Calculated properties

- MgIr$_3$Ga$_2$ [No. 123]: r²SCAN states at the Fermi level 0.16 per eV per atom
- Sc10C3Bi4 [I4/mmm]: r²SCAN formation energy -0.79 eV per atom
- SrCaPdGa [No. 38]: r²SCAN interband ε2 (3 eV) 4.7, interband ε2 (5 eV) 3.2
- Mo2GeSi3 [Amm2]: HSE06 lowest optical phonon at the zone centre (negative if imaginary) 187.9 cm⁻¹